First-principles data

BeAl2As2I2 in P-421m
functional: HSE06+D3
magnetic moment: 0.00 μB per formula unit

Li₄AgH₃ in R3̄m, rhombohedral
functional: optB86b-vdW
magnetic moment: 0.00 μB per formula unit

MnFe₃ in P4/mmm, tetragonal
functional: DFT-r2SCAN
magnetic moment: 0.00 μB per formula unit

PtS2 in P21/c
functional: r2SCAN+D4
magnetic moment: 0.00 μB per formula unit

TlVI₃ in P6₃/mmc, hexagonal
functional: r2SCAN+rVV10
magnetic moment: 0.00 μB per formula unit

LiMn₂F₆ in Pc, monoclinic
functional: PBE+U
magnetic moment: 9.0 μB per formula unit

In₃₂Sb₂Te₁₅S₃₁ in Pmm2, orthorhombic
functional: HSEsol
magnetic moment: 0.00 μB per formula unit

MgPt₄Ni₂Pd₂ in Imm2, orthorhombic
functional: DFT-HSE06
remark: another spin order may be lower
magnetic moment: 3.52 μB per formula unit

WCrFeAl in F-43m
functional: PBEsol+SOC
magnetic moment: 0.96 μB per formula unit

La₃Mg₃Ni₂Rh in P6̄2m, hexagonal
functional: DFT-r2SCAN
magnetic moment: 0.00 μB per formula unit

Ga2Al3SeI8Br in P1
functional: DFT-r2SCAN
magnetic moment: 0.00 μB per formula unit

Ti₈Mo₃N₁₂ in C2/m, monoclinic
functional: DFT-r2SCAN
magnetic moment: 0.00 μB per formula unit

Cs₂ThBr₆ in P3̄m1, trigonal
functional: r2SCAN+rVV10
magnetic moment: 0.00 μB per formula unit

NbCoGe in Pnma, orthorhombic
functional: DFT-r2SCAN
remark: the magnetic order is undecided
magnetic moment: 0.00 μB per formula unit

Th₅IrTe₄ in C2/m, monoclinic
functional: r2SCAN+rVV10
magnetic moment: 0.00 μB per formula unit

RaPoO₃ in R3c, rhombohedral
functional: r2SCAN+rVV10
magnetic moment: 0.00 μB per formula unit